Computed values

Crystal, Space group, Case, Theory, Remark, Result
ZrIr2Zn, P4/mmm, -0.75% biaxial strain in the (110) plane, PET-OMat-S (machine-learned potential), -, ΔE vs. the undeformed cell 2.205 meV per atom; ⟨σ∥⟩ (tension positive) -2.971 GPa
tetragonal Sr6Sb3O2, I4/mmm, -, r2SCAN, -, lattice parameter along the a axis 4.999 Å; c lattice constant 26.61 Å; ρ 4.610 g cm⁻³; average nearest-neighbor distance 2.738 Å; shortest nearest-neighbor distance 2.422 Å
O66.67Ge33.33 glass, -, "Hf(Ge), mean over sites", r2SCAN, the same calculation in HSE06 failed its lab check; a learned potential made the glass, (0/+1) defect level above the top of the valence band 0.12 eV
vertical BiOCl/PtSe2 heterostructure of monolayers, -, -, HSE06 with r2SCAN's spin-orbit shift, -, theoretical energy gap of PtSe2 1.74 eV; theoretical energy gap of BiOCl 3.51 eV